DFT results

According to r²SCAN, Sc<sub>4</sub>PdGa<sub>3</sub> (#123) has a Ga 4p electron count per atom (filled states) of 2.4 and a mean energy of the filled gallium 4p states measured from the Fermi level of -2.70 eV.